DFT results

MgIn2HfO6 in P-3m1 was studied in PBEsol, where its calculated band gap equals 1.47 eV.
In experiments on BaTiO3 (P4mm), the band gap is 3.3 eV (n-type). Within GW (G0W0 from PBE), tetragonal BaTiO3 in P4mm (+1.6% uniaxial strain along [001]) is found to have a calculated band gap of 3.37 eV.
Within HSE06, AlSbO4 in P-421m is found to have a calculated band gap of 3.74 eV.
Experiment gives Li2O (Fm-3m) at ambient pressure a band gap of 8.0 eV (single crystal). Li2O in Fm-3m (at 9 GPa) was studied in PBEsol, where its calculated band gap equals 5.01 eV.
Within PBEsol, LiMg in P-6m2 (in the LiPt lattice) is found to have a calculated band gap of 0.00 eV.
Within PBE, delta-TiCu in P4/mmm is found to have a calculated band gap of 0.00 eV.
LiMgH3 in Pna21 was studied in GW (G0W0 from r2SCAN), where its calculated band gap equals 6.26 eV.
Within HSE06, CAs2O5 in P213 is found to have a calculated band gap of 5.57 eV.
Experiment gives NbS2Cl2 (C2/m) a band gap of 1.89 eV (single crystal, 298 K, indirect, optical absorption). Within HSE06, NbS2Cl2 in C2/m is found to have a calculated band gap of 2.49 eV.
Within optB86b-vdW, SnSi2Ge3(100) in I-4m2 (4.0-Å-thick slab passivated with hydrogen) is found to have a calculated band gap of 1.41 eV.
Within HSE06, cubic CsHgCl3 in Pm-3m is found to have a calculated band gap of 0.50 eV.
K4V2O7 in C2 was studied in HSE06, where its calculated band gap equals 5.13 eV.